{"compound": "Hf2N", "space_group": "P-3m1", "method": "r2SCAN, intrinsic part, bands filled at 300 K", "spin Hall conductivity (r2SCAN) [ħ/e S/cm]": -200, "unconventional spin Hall conductivity (r²SCAN, spin polarisation along the spin flow) [ħ/e S/cm]": 71}
{"compound": "L11 PtAg", "space_group": "#166", "method": "r2SCAN, intrinsic part, bands filled at 300 K", "spin Hall conductivity (r2SCAN) [ħ/e S/cm]": 715, "unconventional spin Hall conductivity (r²SCAN, spin polarisation along the spin flow) [ħ/e S/cm]": 293}